First-principles data

Formula & Symmetry & Functional & Result \\
\hline
ZrMn3B2 & P6/mmm & r2SCAN & energy above hull (E_hull) 152 meV atom⁻¹; cohesive energy 5.01 eV per atom; electronic density of states at the Fermi level N(E_F) 0.42 per eV per atom; band-structure Sommerfeld coefficient γ_band 6.00 mJ/(mol K²); mass per unit volume 6.76 g cm⁻³ \\
SrYCuTe2Se & Cmcm & r²SCAN+rVV10 & 50 K vibrational entropy 37.8 J/(mol K); 100 K vibrational entropy 104.4 J/(mol K); 200 K vibrational entropy 195.6 J/(mol K); 298 K vibrational entropy 252.6 J/(mol K); 600 K vibrational entropy 355.8 J/(mol K); 1000 K vibrational entropy 432.0 J/(mol K) \\
GdRhGa & P-62m & PBEsol+DMFT & coefficient of the T-linear term in the electronic heat capacity 4.992 mJ/(mol K²) \\
TiW2Al9 & Fmmm & PBEsol+DMFT & coefficient of the T-linear term in the electronic heat capacity 10.31 mJ/(mol K²) \\
Li2RhGa & F-43m & a learned potential, quasi-harmonic to first order, at constant pressure, without any electrons' part, on a structure that the potential relaxed and DFT didn't & MLIP-predicted specific heat at constant pressure at 300 K 88.0 J/(mol K) \\
ZnGa4Al & C2/c & r2SCAN & energy above hull (E_hull) 120 meV atom⁻¹; cohesive energy 2.62 eV per atom; electronic density of states at the Fermi level N(E_F) 0.37 per eV per atom; band-structure Sommerfeld coefficient γ_band 5.28 mJ/(mol K²); mass per unit volume 5.86 g cm⁻³ \\
MgMoCu2 & P4/mmm & r2SCAN & lowest ω_opt(Γ) (< 0 if imaginary) 143.6 cm⁻¹; linear CTE α_avg (300 K) 16.20 10⁻⁶/K; mean Gruneisen parameter ⟨γ⟩ (300 K) 2.292; heat capacity at constant pressure (300 K) 97.24 J/(mol K); entropy (298.15 K) 129.00 J/(mol K) \\
K6MgSi8 & Pa-3 & a learned potential, harmonic, on a structure that the potential relaxed and DFT didn't & edge ratio ν_high/ν_low of the lowest-lying vibrational band gap predicted by an ML potential (1 for a gapless spectrum) 1.09; MLIP zero-point energy E_ZPE 33.4 meV atom⁻¹; vibrational entropy at 298 K by a learned potential 538 J/(mol K) \\